Simulation summary

- crystalline MoTaN2/a-Al2O3, with 2 O/nm² at the interface: r2SCAN with HSE06 band edges (remark: a learned potential made the glass; doubtful) Schottky barrier height for holes 4.11 eV
- ordered MgTe0.75Se0.25 (No. 115): r2SCAN+rVV10 valence-band hole effective mass within the ab plane 0.81 mₑ, hole mass parallel to the c-axis 2.0 mₑ
- Fe4BiBa2KO10 (No. 186), (10-10) surface: DFT-r2SCAN (remark: may be polar) γ_surf 1.1 J m-2
- HfSc3Tl3S8 (No. 166): r2SCAN shifted to the HSE06 gap refractive index at 589 nm (E ⊥ c) 2.91, n_c(589 nm) 2.97
- C15H8BrNS2 (No. 2): r2SCAN+rVV10 shifted to the HSE06 gap RI (long-wavelength limit) 2.02, optical dielectric constant 4.08, optical constant n at 589 nm 2.16, optical birefringence (λ → ∞) 0.752, birefringence Δn at 589 nm 0.984, energy at which direct absorption first reaches 1 per micrometre 2.84 eV
- MgSi2O5 (No. 63): HSE12s calculated band gap E_g 6.7 eV
- Al5GaSb6 (No. 25): DFT-PBEsol polycrystalline transverse sound velocity 2.569 km s⁻¹, Debye temperature derived from elastic moduli 276.3 K
- LaZn on top of GaN(10-10): DFT-r2SCAN specific interface energy γ_i 0.15 J m-2
- Mg2Al2S2Se3 (P-3m1): DFT (LDA) formation energy from the elements -1.2 eV atom⁻¹
- WAlScO6 (No. 149): DFT-r2SCAN lowest zone-center optical phonon frequency (negative if imaginary) 106.3 1/cm, κ_L along the c axis at 300 K 6.833 W/mK
- ZnNa2Ge2S6 (No. 9), p-type carriers: r2SCAN+SOC thermopower at 300 K for a doping level of 1e+18 cm⁻³ 560 μV/K, thermopower at 300 K for a doping level of 1e+19 cm⁻³ 364 μV/K, thermopower at 300 K for a doping level of 1e+20 cm⁻³ 183 μV/K, thermopower at 300 K for a doping level of 1e+21 cm⁻³ 72 μV/K
- Pt2YGe2 (No. 12): DFT-r2SCAN average volume of yttrium atoms by Bader partitioning 15.6 Å3, average volume of platinum atoms by Bader partitioning 22.3 Å3, average volume of germanium atoms by Bader partitioning 16.5 Å3
- LuAcS3 (No. 63): DFT-PBEsol (remark: doubtful) average high-frequency dielectric constant 7.212, long-wavelength refractive index n_∞ averaged over polarisation directions 2.686
- CeTl4Se4 (No. 12): r2SCAN+rVV10 minimum cerium–selenium bond distance d_min 2.82 angstrom, minimum thallium–selenium bond distance d_min 2.99 angstrom
- Bi2Sc2Rb2S (No. 139): r2SCAN+rVV10 principal component of the electric field gradient at the sulfur site -0.94 ×10²¹ V/m², η of the EFG at S 0.00, S quadrupolar coupling constant C_Q (absolute value) 1.58 MHz, position of the highest-frequency peak in the sulfur NQR spectrum 0.792 MHz
- SbTeSe4 (No. 2): r2SCAN+rVV10 formation energy from the elements 0.0 eV atom⁻¹